{"formula": "Zn4Te3Se", "sg": "Pmm2", "xc": "r2SCAN+rVV10", "conventional cell volume [Å³]": 213.0, "number of formula units Z": 1}
{"formula": "tetragonal MgZrRuAu", "sg": "#99", "xc": "r2SCAN", "conventional cell volume [Å³]": 70.28, "number of atoms in the cell": 4}
{"formula": "trigonal BaMoWO6", "sg": "#149", "xc": "r2SCAN", "conventional cell volume [Å³]": 139.4, "number of formula units Z": 1}
{"formula": "orthorhombic K2NiP2", "sg": "#63", "xc": "PBE", "conventional cell volume [Å³]": 502.6, "number of atoms in the cell": 20, "volume per atom [Å³]": 25.13}
{"formula": "cubic MgZr3C", "sg": "#221", "xc": "r2SCAN", "conventional cell volume (5 atoms) [Å³]": 97.12}
{"formula": "trigonal InSiTe3", "sg": "#162", "xc": "rVV10", "conventional cell volume [Å³]": 321.9, "number of formula units Z": 2}
{"formula": "tetragonal CrRh2Sn", "sg": "#139", "xc": "HSE06", "conventional cell volume [Å³]": 121.0, "number of atoms in the cell": 8}
{"formula": "B1 aluminum arsenide", "xc": "optB88-vdW", "conventional cell volume [Å³]": 152.0, "number of atoms in the cell": 8, "volume per atom [Å³]": 19.01}